Simulation summary

DFT-HSE06 predicts that In1 Na1 O6 Si2 (C2/c, monoclinic) has a cell volume of 468.8 Å³, a number of formula units Z of 4 and a volume per atom of 11.72 Å³.

r²SCAN+rVV10 gives Sb2Se5 (P21) a volume of the conventional unit cell of 403.9 Å³ and a number of formula units Z of 2.

vdW-DF gives O1 Si1 Sr3 (Imma, orthorhombic) a unit cell volume (Z = 4) of 539.1 Å³ and a volume per atom of 26.96 Å³.

DFT-r2SCAN predicts that the zinc cadmium selenide ZnCd3Se4 (P-43m, cubic) has a volume of the unit cell of 217.9 Å³ and a number of formula units Z of 1.

DFT-r2SCAN predicts that BaCaSn2Sb4 (P21/m) has a volume of the conventional unit cell of 541.4 Å³ and a number of formula units Z of 2.

MACE-MPA-0 (machine-learned potential) predicts that B1 Sc3 Tl1 (Pm-3m, cubic) has a unit cell volume of 101.6 Å³, a number of atoms in the cell of 5 and a volume per atom of 20.33 Å³.

vdW-DF3-opt1 predicts that Mo2 S3 Se1 (Pm, monoclinic) has a unit cell volume of 109.4 Å³ and a number of formula units Z of 1.

DFT-r2SCAN gives the mercury zinc sulfide Hg3ZnS4 (I-42m, tetragonal) a volume of the unit cell of 387.0 Å³ and a number of formula units Z of 2.

DFT-r2SCAN gives Ta8Nb5 (P-1) a unit-cell volume of 234.4 Å³, a number of formula units Z of 1 and a volume per atom of 18.03 Å³.

DFT-r2SCAN gives Hf1 O8 Si2 Sn1 (Immm, orthorhombic) a volume of the conventional unit cell (Z = 2) of 239.7 Å³.

PET-MAD-S 1.6 (machine-learned potential) gives the Ti-Ta-Al compound TiTaAl6 (P4/mmm, tetragonal) a volume of the unit cell of 124.9 Å³ and a number of formula units Z of 1.

DFT-r2SCAN predicts that CsMn2SbBr2 (P63/mmc) has a conventional cell volume (Z = 2) of 412.7 Å³.

DFT-r2SCAN predicts that B1 cesium iodide has a unit cell volume (8 atoms) of 472.9 Å³ and a volume per atom of 59.11 Å³.

PET-OMat-S (machine-learned potential) predicts that the Ti-Bi compound TiBi4 (P4/mcc, tetragonal) (remark: doubtful: it relaxed to a cell whose proportions differ from the given one's by over 8%) has a unit cell volume (10 atoms) of 308.5 Å³ and a volume per atom of 30.85 Å³.

DFT-r2SCAN gives the Ir-Ag-Cu compound Ir3AgCu2 (P3m1, trigonal) a unit cell volume of 83.85 Å³ and a number of atoms in the cell of 6.

DFT-HSE06 gives Ti7Ni6 (R-3m) a unit cell volume (hexagonal axes, Z = 3) of 527.1 Å³.

PET-OMAD-S (machine-learned potential) gives Mg3 N6 Si2 Sn1 (P31m, trigonal) a volume of the unit cell (Z = 1) of 141.1 Å³.

rev-vdW-DF2 gives Ge2 Pb1 Sn1 Te5 (P3m1, trigonal) a cell volume of 272.5 Å³, a number of formula units Z of 1 and a volume per atom of 30.27 Å³.

DFT-r2SCAN predicts that the Pd-Au-Bi compound Pd2AuBi4 (R-3m, rhombohedral) has a volume of the conventional unit cell (hexagonal axes) of 527.5 Å³ and a number of formula units Z of 3.

MACE-MPA-0 (machine-learned potential) predicts that the Mo-Co-Rh compound Mo2Co5Rh (Amm2, orthorhombic) has a cell volume V (16 atoms) of 194.0 Å³ and a volume per atom of 12.12 Å³.

MACE-MPA-0 (machine-learned potential) gives the hafnium zirconium molybdenum germanide HfZrMo2Ge2 (I4mm, tetragonal) a unit cell volume of 211.0 Å³ and a number of formula units Z of 2.

DFT (LDA) gives the Ag-Cu-Sn compound Ag5CuSn2 (Pm, monoclinic) a cell volume (Z = 1) of 135.3 Å³.

DFT-PBEsol gives rock salt lanthanum nitride a unit-cell volume of 145.0 Å³, a number of formula units Z of 4 and a volume per atom of 18.12 Å³.

WC gives F2 Na1 Se2 (C2/m, monoclinic) a cell volume V (Z = 2) of 179.2 Å³ and a volume per atom of 17.92 Å³.